According to PBEsol, MgNaSb in F-43m has a hole effective mass (harmonic mean over directions) of 0.222 m₀, a shear modulus (VRH average) of 20.91 GPa, a Hill Young's modulus EH of 52.10 GPa, an elastic tensor component C11 of 62.27 GPa and an elastic tensor component C12 of 20.12 GPa.
At the r2SCAN+rVV10 level, GaBN2 in Pmma (remark: doubtful) shows a hole effective mass (harmonic mean over directions) of 0.769 m₀.